First-principles data

PET-OMat-S (machine-learned potential) predicts that ScSe (P6_3/mmc) (on the lattice of ScTe) has a B0 of 30 GPa.
r2SCAN shifted to the HSE06 gap gives Ag2ZnSiS4 (Pmn21) a calculated onset energy in excess of the band gap Eg of 0.44 eV, a direct optical absorption onset E_onset at 10 μm⁻¹ of 4.19 eV, a direct-transition absorption coefficient α(589 nm) of 0.00 per μm and a limiting efficiency of a 0.5-micrometre-thick solar cell based on the direct absorption spectrum of 6.2 %.
r2SCAN predicts that K3NaZn2F9 (P-3m1) has a μ_Zn of 0.17 μB.
r2SCAN gives NiIr2Zn (C2/m) an ε2^inter(3 eV) of 15 and an ε2^inter(5 eV) of 6.4.
r2SCAN+rVV10 with HSE06 band edges predicts that Zn on the Te site in ordered Mg0.75Zn0.25Te (P-43m) (remark: further charges may be stable) has a (+2/+1) defect level above the top of the valence band of 1.28 eV, a (+2/+1) defect level below the bottom of the conduction band of 1.54 eV, a (+1/0) defect level above the top of the valence band of 1.40 eV, a (+1/0) defect level below the bottom of the conduction band of 1.42 eV, a (0/-1) defect level above the top of the valence band of 2.27 eV and a (0/-1) defect level below the bottom of the conduction band of 0.55 eV.
r2SCAN+rVV10 gives C14H15N3O (P2_1) an average volume of carbon atoms by Bader partitioning of 10.0 Å3, an average volume of hydrogen atoms by Bader partitioning of 6.0 Å3, an average volume of oxygen atoms by Bader partitioning of 16.3 Å3 and an average volume of nitrogen atoms by Bader partitioning of 14.5 Å3.
HSEsol gives cubic Laves phase TiCr2 (+1.5% biaxial strain in the (001) plane) a lowest zone-centre optic mode frequency (negative when imaginary) of 240.0 cm-1.
r2SCAN predicts that Be2Am2GeO7 (P-42_1m) has a beryllium electric field gradient (Vzz) of -0.44 ×10²¹ V/m², a Be-site field-gradient asymmetry parameter of 0.55, an absolute value of the nuclear quadrupole coupling constant of beryllium of 0.558 MHz, a highest zero-field quadrupole resonance frequency of the Be nuclei of 0.293 MHz, a germanium electric field gradient (Vzz) of 1.98 ×10²¹ V/m² and a Ge-site field-gradient asymmetry parameter of 0.00.
SG4 gives the (100) surface of SrCaCr2O8 (I-4m2) (7.4 Å film) (remark: doubtful: it includes the strain energy of another functional's geometry) a γ_surf of 0.24 J/m^2.
r2SCAN with HSE06 band edges gives S replacing P in CaP (P-62m) (site 4h at 1/3 2/3 0.2, in the growth that favours it most) (remark: further charges may be stable) a formation energy (EF = Eg/2) of 0.94 eV.
r2SCAN predicts that the (10-10) surface plane of LiMg(NH3)2(BH4)3 (P6_3/m) (terminated by 2 H over H, from the bulk band edges) has a surface EA of -0.59 eV.
r2SCAN gives BaSrSi4O4N4 (P1) an enthalpy of formation of -2.29 eV atom⁻¹.
r2SCAN gives RuIrCuSi (F-43m) a reflectance trough wavelength of 540 nm and a R_min at the reflectivity dip of 44 %.
r2SCAN predicts that La3ScAl8 (R3m) has an absorption cross section per particle volume (C_abs/V) for a small sphere immersed in water, 400 to 700 nm of 12 μm²/μm³ and an absorption cross section per particle volume (C_abs/V) for a small sphere immersed in water, 700 to 1350 nm of 3.8 μm²/μm³.
r2SCAN predicts that MgTa4N3 (P-3) has an enthalpy of formation of -0.99 eV atom⁻¹.
r2SCAN gives MgIrSn2 (Cmcm) a DOS near EF (about ±0.2 eV) of 0.261 states/eV per atom.
PBEsol predicts that Ba2CrSbO6 (Fm-3m) (+1.5% biaxial strain in the (111) plane, other dimensions held) has a net magnetization of 0.30 Bohr magnetons per atom.
r2SCAN predicts that Ti3S4 (P6_3/m) has a plasma energy ħω_p along a of 1.9 eV and a c-axis plasma frequency of 1.6 eV.
HSE06 predicts that HfPS (Immm) has a mass per unit volume of 7.60 g/cc and an energy relative to the most stable decomposition products of -10 meV atom⁻¹.
r2SCAN gives Mn3Sn (Fm-3m) (remark: not the ground state) a lowest zone-centre optic mode frequency (negative when imaginary) of 138.7 cm-1.
PBEsol predicts that TiNiCu2 (P4/nmm) has a B0 of 170 GPa.
r2SCAN+rVV10 predicts that Ti2AlC (0001)/AgLaOS (001) (remark: this method failed a lab check: work of separation) has a work of separation W_sep of 3.13 J/m^2.
HSE06 gives BaGaB4O8(OH)·H2O (P-1) a calculated VBM–CBM gap of 6.84 eV.
LDA gives Ti2NiPd (P4mm) an enthalpy of formation of -0.43 eV atom⁻¹.
r2SCAN gives Bi2OS2 (Cmc2_1) a ratio of bulk modulus to shear modulus of 2.08, a longitudinal acoustic velocity of 3.25 km/s, a shear sound velocity of 1.76 km/s, a Debye velocity of 1.96 km/s, a Debye temperature of 206 K and a lower limit of lattice thermal conductivity of 0.47 W/m-K.
r2SCAN+U+rVV10 gives O3-NiO2 an E above hull of 173 meV atom⁻¹ and a mass per unit volume of 4.73 g/cc.
r2SCAN with spin–orbit coupling predicts that Na2ReN3 (Cmc2_1) has a magnitude of the valence-band spin splitting of 2 meV, a conduction-band spin splitting of 120 meV and a conduction band spin splitting parameter αc of 0.48 eV Å.
r2SCAN+U predicts that Ac2CdMnO6 (C2/m) has a calculated VBM–CBM gap of 2.29 eV.
r2SCAN+U+rVV10 predicts that Ag5CuBr8 (I-4) has an average volume of silver atoms by Bader partitioning of 19.3 Å3, an average volume of copper atoms by Bader partitioning of 14.2 Å3 and an average volume of bromine atoms by Bader partitioning of 30.9 Å3.
r2SCAN gives Rb2PuO3 (C2/m) an effective density of states in the valence band at room temperature of 6.1e+20 per cm³, a separation of the two highest valence bands in the VBM spin channel of 0.07 eV and a magnitude of the VBM offset between spin channels of 1.79 eV.
r2SCAN with spin–orbit coupling gives β-SnSe (Cmcm) (remark: The undoped crystal's own electrons and holes change the coefficient by 10 μV/K or more up to 10¹⁸ per cm³ at 600 K and up to 10¹⁹ at 900 K, and the second set's often at heavier doping and lower temperature too. Those values hang on the gap, and on giving electrons and holes the same relaxation time. r2SCAN usually makes a gap too narrow. HSE06 gives these bands a gap of 0.45 eV) a S (undoped, τ ∝ 1/DOS, 300 K) of 324 uV/K, a S (undoped, τ ∝ 1/DOS, 600 K) of 85 uV/K and a S (undoped, τ ∝ 1/DOS, 900 K) of -12 uV/K.
HSE06 gives PbCdTe2 (Pmc2_1) a calculated minimum direct band gap of 2.141 eV.